DFT-HSE06 predicts that Zn5Si [P-62m] (remark: doubtful: it includes the strain energy of another functional's geometry) has an E_f of 0.20 eV per atom.

DFT-r2SCAN gives rhombohedral In17Ca2 [No. 166] a L* of 92, a CIELAB a* (+ red, − green) of 0.00, a CIE 1976 b* coordinate of 1 and a C*ab of 1.

r2SCAN+rVV10 predicts that monoclinic Ti2SeS2 [No. 15] has a volume per atom of 18.3 Å³ per atom.

DFT-r2SCAN predicts that triclinic AuYb3O6 [No. 2] has an electron band mass of 40.00 m0.

DFT-r2SCAN predicts that tetragonal RuCo2HfB [No. 123] has a density of states at the Fermi level with spin-orbit coupling of 0.37 per eV per atom and a cohesive energy including spin-orbit coupling of 5.91 eV per atom.

DFT-r2SCAN predicts that tetragonal GaNiSi [No. 129] has a zz component of the Ni electric-field-gradient tensor in its principal axis system of -0.42 ×10²¹ V/m², a quadrupole asymmetry parameter for nickel of 0.00, a magnitude of the Ni quadrupole coupling constant of 1.63 MHz, a frequency of the uppermost Ni NQR line of 0.813 MHz, a zz component of the Ga electric-field-gradient tensor in its principal axis system of -0.15 ×10²¹ V/m² and a quadrupole asymmetry parameter for gallium of 0.00.

DFT-r2SCAN predicts that monoclinic V12AuTm5K12Rb6O48 [No. 12] (remark: 4f moments left out) has a net spin moment of 0.00 μB/atom.

DFT-r2SCAN gives orthorhombic Ga4Sc3La [No. 51] a real part ε1 of the complex permittivity for 633 nm light of 1.3 and an Im(ε) at 633 nm of 25.